TaWSe4 (space group Cmmm) by DFT (PBEsol) → unit-cell volume (12 atoms) 260.7 Å³
PdPtIn2 (space group P4/mmm) by DFT (r2SCAN) → unit cell volume (Z = 1) 70.24 Å³, volume per atom 17.56 Å³
Ba3HfSn2O9 (space group P4/mmm) by DFT (PBE) → unit-cell volume 219.6 Å³, number of atoms in the cell 15
alpha-calcium pentafluoroaluminate by DFT (r2SCAN) → unit cell volume (Z = 4) 365.4 Å³
Sc5Zr7Ni8Cu4Sn12 (space group Cm) by DFT (r2SCAN) → volume of the unit cell 1390 Å³, number of formula units Z 2, volume per atom 19.31 Å³
Sc2Cu (space group I4/mcm) by DFT (r2SCAN) → unit cell volume (Z = 4) 241.2 Å³
Pt2CdGa (space group P4/mmm) by LAK → unit cell volume 67.11 Å³, number of atoms in the cell 4
cubic dizirconium carbide by r²SCAN+SOC → volume of the unit cell (48 atoms) 837.9 Å³, volume per atom 17.46 Å³
SrLuF5 (space group C2/c) by DFT (r2SCAN) → unit cell volume (28 atoms) 371.0 Å³, volume per atom 13.25 Å³
Zr4RhGa (space group I422) by vdW-DF-C09 → volume of the conventional unit cell (Z = 2) 233.0 Å³, volume per atom 19.42 Å³
Ca2LaYZn2 (space group Pm) by DFT (PBEsol) (remark: doubtful: it relaxed to a cell whose proportions differ from the given one's by over 8%) → volume of the conventional unit cell 168.1 Å³, number of atoms in the cell 6, volume per atom 28.01 Å³
ordered Sn0.5Si0.5O2 (space group P-42_1m) by rigid-ion Morse (force field) → conventional cell volume (12 atoms) 120.9 Å³
CoPdAs (space group P4/nmm) by DFT (PBEsol) → unit cell volume (6 atoms) 80.58 Å³
Co3Ga2B2 (space group Cmmm) by DFT (r2SCAN) → conventional cell volume 136.2 Å³, number of atoms in the cell 14
AlNbO2 (space group R-3m) by SevenNet-l3i5 (machine-learned potential) → volume of the conventional unit cell (hexagonal axes) 121.6 Å³, number of atoms in the cell 12
ZnCP2 (space group I-42d) by r²SCAN+rVV10 → volume of the unit cell (Z = 4) 223.8 Å³
Ca2MgGaN3 (space group Cm) by DFT (r2SCAN) → unit cell volume 198.1 Å³, number of formula units Z 2, volume per atom 14.15 Å³
NbSiC2 (space group P3m1) by DFT (PBEsol) → unit cell volume (Z = 1) 48.65 Å³, volume per atom 12.16 Å³
VAu6Cu (space group P4/mmm) by MACE-MPA-0 (machine-learned potential) → volume of the unit cell (Z = 1) 136.7 Å³
La3AuZn3 (space group Imm2) by DFT (r2SCAN) → volume of the conventional unit cell 355.6 Å³, number of atoms in the cell 14, volume per atom 25.40 Å³
CuZnI3Br (space group P1) by r²SCAN+D3(BJ) → unit-cell volume (6 atoms) 199.9 Å³
CoNi2Sn6 (space group I4/mmm) by DFT (PBEsol) → cell volume 350.4 Å³, number of atoms in the cell 18
Li2MgI4 (space group P2/m) by DFT (r2SCAN) → conventional cell volume 213.9 Å³, number of formula units Z 1
Cs2Ni3S4 (space group P63/mmc) by r²SCAN+rVV10 → volume of the conventional unit cell 437.0 Å³, number of atoms in the cell 18, volume per atom 24.28 Å³